DFT results

crystal, space group, case, theory, remark, result
tetragonal NiPt3Cu2, P4/mmm, -, r2SCAN meta-GGA, -, plasma frequency 5.52 eV; rms band velocity at the Fermi level 4.84 ×10⁵ m/s; ρ0λ product 8.93 ×10⁻¹⁶ Ω m²; plasma frequency along the direction where it is lowest 3.94 eV; largest intraband plasma frequency 6.16 eV; ρ × λ (best axis) 6.98 ×10⁻¹⁶ Ω m²
BaYAgSe3, Cmcm, Ba vacancy, r²SCAN+rVV10 with HSE06 band edges, further charges may be stable, transition level ε(2-/-) measured from the VBM 0.19 eV; transition level ε(2-/-) measured down from the CBM 1.88 eV
orthorhombic ordered Bi2Se1.5S1.5, Pmc2_1, -, r²SCAN+rVV10 and r²SCAN, -, "largest longitudinal piezoelectric stress constant 0.29 C m⁻²; magnitude of the piezoelectric charge constant under hydrostatic pressure 5.2 pC/N; max. longitudinal piezo voltage constant g 46.2 mV m/N; maximum thickness-mode electromechanical coupling coefficient k_t² 0.9 %; maximum e31,f of a clamped film 0.24 C m⁻²; highest figure of merit for piezoelectric energy harvesting 0.34 GPa"
Fr2RbAgF6, Fm-3m, -, r2SCAN meta-GGA, -, calculated energy band gap 1.56 eV
trigonal TlMnGaF6, P312, -, HSE06 hybrid DFT, -, calculated Eg (direct) 5.17 eV; calculated band gap with SOC 4.92 eV
rhombohedral Y2Ag2Zn15, R-3m, -, r2SCAN meta-GGA, -, average Bader volume per Y atom 16.4 Å3; average Bader volume per Ag atom 18.6 Å3; average Bader volume per Zn atom 15.4 Å3
tetragonal WMo6Cr, P4/mmm, -, r2SCAN meta-GGA, -, bulk modulus B 253 GPa
tetragonal ScMnPb, P4/nmm, -, r2SCAN meta-GGA, -, volume 21.9 Å3/atom
tetragonal Mg30CoMnO32, P4/mmm, -, r²SCAN+U, -, calculated energy band gap 2.58 eV
inverse spinel Zn2SnO4, P4_122, electron carriers, r²SCAN + SOC, -, thermopower at 600 K for a doping level of 1e+18 cm⁻³ -403 μV K⁻¹; thermopower at 600 K for a doping level of 1e+19 cm⁻³ -213 μV K⁻¹; thermopower at 600 K for a doping level of 1e+20 cm⁻³ -70 μV K⁻¹
Br_i at the Ge/Si(110) heterointerface, -, 1.59×10¹⁴ cm⁻², HSE06 hybrid DFT, another sort of site lies lower, "ΔE (interstitial in Si bulk minus main interface site) 0.24 eV; substitutional impurity energy in the second atomic plane of germanium, referenced to the principal interface site -0.30 eV; energy difference, interfacial interstitial minus principal interface site 0.00 eV; ΔE (interstitial in Ge bulk minus main interface site) 0.04 eV"
orthorhombic YRh2Si, Cmcm, -, r2SCAN meta-GGA, -, average Bader volume per Y atom 14.9 Å3; average Bader volume per Rh atom 21.6 Å3; average Bader volume per Si atom 12.0 Å3
cubic NaBaYWO6, F-43m, -, r2SCAN meta-GGA, -, O 2p orbital occupancy per atom 5.0; mean energy of the filled oxygen 2p states measured from the valence band edge -2.01 eV
monoclinic BaMn2O(PO4)2, C2, -, r²SCAN+U, -, average electron effective mass 49.00 m₀
tetragonal ScHf4Rh5, P4/mmm, -, r2SCAN meta-GGA, -, minimum Hf–Rh interatomic distance 2.78 angstrom; minimum Sc–Rh interatomic distance 2.84 angstrom
monoclinic Bi3SbTe6, P2_1/m, vacant antimony site, a hydrogen-like model (on r²SCAN+rVV10's band mass), a hydrogen-like estimate, acceptor transition level of the defect above the valence band maximum (HSE06) 0.00 eV
monoclinic TiV2C3, C2/m, -, r2SCAN meta-GGA, -, single-crystal elastic constant C44 229 GPa; single-crystal elastic constant C55 230 GPa; single-crystal elastic constant C66 217 GPa; single-crystal elastic constant C15 -21.7 GPa; single-crystal elastic constant C25 19.8 GPa; single-crystal elastic constant C35 1.0 GPa
monoclinic Mg2Ge3, C2/m, -, DFT-LDA, doubtful, "near-Fermi-level density of states (DOS, window half-width ≈ 0.2 eV) 0.351 states/eV per atom"
trigonal CaAg2Te2, P-3m1, -, HSE06 + SOC, -, ratio of a-axis electrical conductivity to relaxation time at 900 K without doping 0.00016 ×10¹⁸ per Ω m s; intrinsic c-axis conductivity per unit relaxation time (σc/τ) at T = 900 K 0.00024 ×10¹⁸ per Ω m s
tetragonal YCuGa2Al, I-4m2, -, r2SCAN meta-GGA, -, principal component of the electric field gradient at the gallium site -0.82 ×10²¹ V/m²; (Vxx − Vyy)/Vzz at the Ga site 0.39; Ga quadrupolar coupling magnitude 3.38 MHz; highest Ga NQR frequency 1.73 MHz; principal component of the electric field gradient at the aluminum site -1.08 ×10²¹ V/m²; (Vxx − Vyy)/Vzz at the Al site 0.00
La5Ru19As12, P-62m, -, r2SCAN meta-GGA, -, E_form -0.59 eV atom⁻¹
triclinic Ba2Cu2GaF12, P-1, -, r²SCAN shifted to the HSE06 gap, -, calculated E_onset − Eg 0.08 eV; photon energy at which the direct absorption coefficient reaches 10 μm⁻¹ 0.89 eV; α_direct at λ = 589 nm 0.35 per μm
Pm-3m LaZn(100) on Fm-3m Pt(100), -, -, r²SCAN+rVV10, -, work of separation 4.82 J m⁻²; shortest interatomic distance across the interface 2.44 angstrom; work function of LaZn minus that of Pt -1.72 eV
ZrSi2O6, C2/c, -, r2SCAN meta-GGA, -, low-frequency dielectric constant 7.4